Calculated properties

We ran r²SCAN on BaGeS2 [Pm] and found that its conventional cell volume is 106.0 Å³, its number of atoms in the cell is 4 and its volume per atom is 26.51 Å³.

When D022 NbNi3 is calculated with PET-OMAD-S (machine-learned potential), the conventional cell volume (8 atoms) is 95.28 Å³.

We ran GGA-PBE on C54 titanium disilicide and found that its conventional cell volume is 339.9 Å³ and its number of formula units Z is 8.

We ran LDA on MgGa2SnN4 [Pmm2] and found that its conventional cell volume is 98.36 Å³, its number of formula units Z is 1 and its volume per atom is 12.30 Å³.

We ran HSE on Na8SrZnW2N8 [P1] and found that its conventional cell volume (Z = 1) is 309.0 Å³.

When zinc-blende magnesium selenide [F-43m] is calculated with HSE, the conventional cell volume is 210.2 Å³ and the number of formula units Z is 4.

We ran GGA-PBE on TiMnO4 [Cmmm] and found that its conventional cell volume (12 atoms) is 120.5 Å³.

We ran r2SCAN+rVV10 on Ho2CTe [P63/mmc] and found that its conventional cell volume (8 atoms) is 172.9 Å³.

When Ba6EuF12Cl2 [P-6] is calculated with PBE+U, the conventional cell volume (Z = 1) is 411.0 Å³ and the volume per atom is 19.57 Å³.

We ran GGA-PBEsol on YbVO4 [I41/amd] and found that its conventional cell volume is 307.9 Å³, its number of atoms in the cell is 24 and its volume per atom is 12.83 Å³.

We ran r2SCAN+rVV10 on Rb2LiInI6 [Fm-3m] and found that its conventional cell volume (40 atoms) is 1582 Å³.

When Cu2CdSnSe3Te [Cm] is calculated with r²SCAN, the conventional cell volume is 415.1 Å³ and the number of atoms in the cell is 16.

We ran AM05 on Ta2W3 [C2/m] and found that its conventional cell volume is 163.4 Å³, its number of atoms in the cell is 10 and its volume per atom is 16.34 Å³.

When Hg3Zn2Se2Te3 [Imm2] is calculated with Stillinger-Weber (force field), the conventional cell volume (20 atoms) is 578.8 Å³.

We ran r²SCAN on In2Ga2P3Sb [Cmm2] and found that its conventional cell volume is 399.8 Å³, its number of formula units Z is 2 and its volume per atom is 24.99 Å³.

We ran r²SCAN on Ni2SnP [Pnma] and found that its conventional cell volume (Z = 4) is 232.0 Å³.